Computed values

| Crystal | System | Method | Remark | Number of unpaired electrons in the 0 charge state | Number of unpaired electrons in the -1 charge state |
|---|---|---|---|---|---|
| B3 OZn | O-site N (NO) | r2SCAN with HSE06 band edges | further charges may be stable | 1 | 0.00 |